First-principles data

Compound & Space group & Theory & Result \\
\hline
V6IrGa & Pm-3 & r2SCAN-L & conventional cell volume 108.2 Å³; number of formula units Z 1 \\
Cu₂TaTiGe₄ & P4mm & DFT-PBEsol & conventional cell volume 117.3 Å³; number of atoms in the cell 8 \\
Pr5Fe2Ga3 & Cmcm & DFT-PBE & conventional cell volume 992.8 Å³; number of formula units Z 4 \\
Mo₂FeO₄ & I4₁/amd & r2SCAN+U & conventional cell volume 341.0 Å³; number of formula units Z 4; volume per atom 12.18 Å³ \\
Nb₂MoSe₃Te₃ & P3m1 & r2SCAN+rVV10 & conventional cell volume (Z = 1) 218.0 Å³ \\
Li3YAc2Se6 & C2/m & r2SCAN+rVV10 & conventional cell volume (24 atoms) 599.0 Å³ \\
TaGa₂Cu₂Se₅ & P1̄ & r2SCAN+rVV10 & conventional cell volume 1699 Å³; number of atoms in the cell 80 \\
SrZn2Sb2 & P-4m2 & MACE-MPA-0 (machine-learned potential) & conventional cell volume (5 atoms) 140.9 Å³ \\